Calculated properties

At the phonons alone in PBEsol, at 300 K level, tetragonal Th-Zn compound Th2Zn (I4/mcm, #140) shows a 300 K mean free path of conduction electrons of 3.9 nm.
At the HSE level, rhombohedral zinc palladium fluoride (ZnPdF6) (R-3, #148) shows an E_form of -1.78 eV atom⁻¹.